rutile WO2 (space group P42/mnm); revPBE; cell volume V (Z = 2): 68.27 Å³
L12 TaRh3 (space group Pm-3m); rev-vdW-DF2; cell volume: 58.00 Å³; number of atoms in the cell: 4